At the r2SCAN level, cubic magnesium fluorozirconate shows an average QTAIM atomic volume of Mg of 4.5 Å3, an average QTAIM atomic volume of Zr of 9.8 Å3 and an average QTAIM atomic volume of F of 16.7 Å3.

At the r2SCAN level, BaLaAu10 (Pmmm) shows a principal component of the electric field gradient at the barium site of 11.4 ×10²¹ V/m², an asymmetry parameter of the electric field gradient at Ba of 0.05, a Ba NQCC (absolute value) of 64.9 MHz, a highest Ba NQR frequency of 32.5 MHz, a principal component of the electric field gradient at the lanthanum site of 12.8 ×10²¹ V/m² and an asymmetry parameter of the electric field gradient at La of 0.16.